Calculated properties

At the DFT-LDA level, BaSrPb2S4 in P2/m shows a unit cell volume of 214.3 Å³ and a number of formula units Z of 1. At the r2SCAN+rVV10 level, orthorhombic xenon dibromide in Pmc21 shows a unit cell volume of 3247 Å³, a number of formula units Z of 26 and a volume per atom of 41.63 Å³. According to r²SCAN, orthorhombic ScMg2Al in Pmmm has a unit cell volume of 81.80 Å³, a number of formula units Z of 1 and a volume per atom of 20.45 Å³. At the GGA-PBEsol level, monoclinic Sc2Pt2Zn in C2/m shows a unit cell volume of 176.6 Å³ and a number of atoms in the cell of 10.